Computed values

GGA-PBEsol gives fluorite-type PtIn₂ an electron-phonon resistivity at 300 K of 5.7 μΩ cm.
GGA-PBEsol gives ordered Zr₀.₂₅Hf₀.₇₅N (Pm-3m) an electron-phonon resistivity at 300 K of 11.0 μΩ cm.